Computed values

Task: estimate the GAM result for Y2AgSn (P4/mmm) (remark: doubtful: it relaxed to a cell whose proportions differ from the given one's by over 8%).
Answer: unit-cell volume (4 atoms) 104.1 Å³ and volume per atom 26.03 Å³

Q: What does vdW-DF2 give for orthorhombic NbKO3?
A: The unit-cell volume (Z = 2) is 139.9 Å³.

Task: estimate the r2SCAN meta-GGA result for BaTiSi3O9 (P-6c2).
Answer: unit-cell volume 375.5 Å³ and number of formula units Z 2

Q: What does r2SCAN meta-GGA give for SnPt6Ti (P4/mmm, No. 123)?
A: The unit-cell volume is 125.6 Å³, the number of formula units Z is 1 and the volume per atom is 15.70 Å³.

Q: What does r2SCAN+rVV10 give for EuLaSb (I4/mmm, No. 139)?
A: The unit-cell volume (12 atoms) is 387.0 Å³.

Q: What does r2SCAN+rVV10 give for Pb2Sn2S2TeSe (Pm, No. 6)?
A: The unit-cell volume is 228.2 Å³ and the number of formula units Z is 1.

Q: What does r2SCAN+rVV10 give for SnPb5O8 (P2/m, No. 10)?
A: The unit-cell volume (14 atoms) is 224.0 Å³ and the volume per atom is 16.00 Å³.

Q: What does HSE06+D3(BJ) give for AuAgS (P21/m, No. 11)?
A: The unit-cell volume is 127.6 Å³, the number of formula units Z is 2 and the volume per atom is 21.26 Å³.